Computed values

Compound  Space group  Functional  Result
tetragonal YRh5SnP2  P4/mmm  DFT-r2SCAN  interband ε2 (0.5 eV) 55; interband ε2 (0.75 eV) 28; interband ε2 (1 eV) 33; interband ε2 (1.25 eV) 45; interband ε2 (1.5 eV) 60; interband ε2 (2 eV) 32
orthorhombic Sr2Au3Zn5  Ibam  DFT-r2SCAN  interband ε2 (0.5 eV) 91; interband ε2 (0.75 eV) 51; interband ε2 (1 eV) 34; interband ε2 (1.25 eV) 29; interband ε2 (1.5 eV) 23; interband ε2 (2 eV) 15
orthorhombic Ta2Nb10RhAu3  Pmmm  DFT-r2SCAN  interband ε2 (3 eV) 16; interband ε2 (5 eV) 9.5
tetragonal YMg2Ge  P4/mmm  DFT-r2SCAN  interband ε2 (3 eV) 12; interband ε2 (5 eV) 7.2
Ca3Ni7B2  R-3m  DFT-r2SCAN  interband ε2 (0.5 eV) 70; interband ε2 (0.75 eV) 76; interband ε2 (1 eV) 45; interband ε2 (1.25 eV) 35; interband ε2 (1.5 eV) 26; interband ε2 (2 eV) 15
trigonal ScRh3Zn2  P-3m1  DFT-r2SCAN  interband ε2 (3 eV) 12; interband ε2 (5 eV) 9.8
hexagonal ErZnGa  P63mc  DFT-r2SCAN  interband ε2 (0.5 eV) 4.5; interband ε2 (0.75 eV) 2.0; interband ε2 (1 eV) 27; interband ε2 (1.25 eV) 26; interband ε2 (1.5 eV) 50; interband ε2 (2 eV) 25
Pd8PtIn2  C2/m  DFT-r2SCAN  interband ε2 (0.5 eV) 104; interband ε2 (0.75 eV) 62; interband ε2 (1 eV) 42; interband ε2 (1.25 eV) 31; interband ε2 (1.5 eV) 25; interband ε2 (2 eV) 18
monoclinic Sr3Ga4Sn2  C2/m  DFT-r2SCAN  interband ε2 (0.5 eV) 12; interband ε2 (0.75 eV) 10; interband ε2 (1 eV) 14; interband ε2 (1.25 eV) 13; interband ε2 (1.5 eV) 12; interband ε2 (2 eV) 24
tetragonal Ni9Sn2Sb  P4/mmm  DFT-r2SCAN  interband ε2 (3 eV) 8.6; interband ε2 (5 eV) 9.0
cubic LiMg2Rh  Fm-3m  DFT-r2SCAN  interband ε2 (0.5 eV) 63; interband ε2 (0.75 eV) 39; interband ε2 (1 eV) 22; interband ε2 (1.25 eV) 20; interband ε2 (1.5 eV) 16; interband ε2 (2 eV) 13
rhombohedral BiCuIn4Se8  R3m  r2SCAN+rVV10  interband ε2 (0.5 eV) 2.8; interband ε2 (0.75 eV) 1.4; interband ε2 (1 eV) 1.1; interband ε2 (1.25 eV) 1.5; interband ε2 (1.5 eV) 2.5; interband ε2 (2 eV) 5.3
orthorhombic Zr6IrPd5  Immm  DFT-r2SCAN  interband ε2 (3 eV) 7.2; interband ε2 (5 eV) 12
hexagonal Ba2RhGa3  P63/mmc  DFT-r2SCAN  interband ε2 (3 eV) 13; interband ε2 (5 eV) 5.2
orthorhombic TiCu5Au6  Immm  DFT-r2SCAN  interband ε2 (3 eV) 9.1; interband ε2 (5 eV) 5.2
anti-Th3P4-type Yb4As3  -  DFT-r2SCAN  interband ε2 (0.5 eV) 2.9; interband ε2 (0.75 eV) 0.53; interband ε2 (1 eV) 3.4; interband ε2 (1.25 eV) 9.4; interband ε2 (1.5 eV) 16; interband ε2 (2 eV) 6.6
Sr3Pd2Ga9  Immm  DFT-r2SCAN  interband ε2 (3 eV) 14; interband ε2 (5 eV) 5.6
W5Rh6Pt  Immm  DFT-r2SCAN  interband ε2 (0.5 eV) 129; interband ε2 (0.75 eV) 79; interband ε2 (1 eV) 68; interband ε2 (1.25 eV) 58; interband ε2 (1.5 eV) 50; interband ε2 (2 eV) 39
Y2Mg2Cu3  C2/m  DFT-r2SCAN  interband ε2 (3 eV) 8.7; interband ε2 (5 eV) 4.8
orthorhombic HfGa2  Imma  DFT-r2SCAN  interband ε2 (3 eV) 22; interband ε2 (5 eV) 13
orthorhombic LaRhAs2  Cmcm  DFT-r2SCAN  interband ε2 (0.5 eV) 56; interband ε2 (0.75 eV) 30; interband ε2 (1 eV) 24; interband ε2 (1.25 eV) 16; interband ε2 (1.5 eV) 14; interband ε2 (2 eV) 16
ZrPt9Zn2  P4/mmm  DFT-r2SCAN  interband ε2 (3 eV) 17; interband ε2 (5 eV) 8.5
orthorhombic LaRe4GeSi  Amm2  DFT-r2SCAN  interband ε2 (0.5 eV) 24; interband ε2 (0.75 eV) 23; interband ε2 (1 eV) 22; interband ε2 (1.25 eV) 15; interband ε2 (1.5 eV) 13; interband ε2 (2 eV) 13
hexagonal Sc2NiP2  P63/mmc  DFT-r2SCAN  interband ε2 (3 eV) 11; interband ε2 (5 eV) 8.8
cubic BaMg3Au  Pm-3m  DFT-r2SCAN  interband ε2 (3 eV) 11; interband ε2 (5 eV) 2.3
orthorhombic CaGa  Cmcm  DFT-r2SCAN  interband ε2 (3 eV) 9.4; interband ε2 (5 eV) 5.6
RhPtIn2  P4/mmm  DFT-r2SCAN  interband ε2 (0.5 eV) 49; interband ε2 (0.75 eV) 34; interband ε2 (1 eV) 18; interband ε2 (1.25 eV) 11; interband ε2 (1.5 eV) 10; interband ε2 (2 eV) 10
tetragonal VNi5Zn4  P4/mmm  DFT-r2SCAN  interband ε2 (3 eV) 12; interband ε2 (5 eV) 7.4
monoclinic La2Ag3Au2  C2/m  DFT-r2SCAN  interband ε2 (3 eV) 8.1; interband ε2 (5 eV) 6.8
Ca2Pd3Sn  R-3m  DFT-r2SCAN  interband ε2 (3 eV) 6.6; interband ε2 (5 eV) 6.7
TbPd2Ge2  I4/mmm  DFT-r2SCAN  interband ε2 (3 eV) 9.0; interband ε2 (5 eV) 8.2
tetragonal Y2Fe  I4/mmm  r2SCAN+rVV10  interband ε2 (3 eV) 9.1; interband ε2 (5 eV) 5.8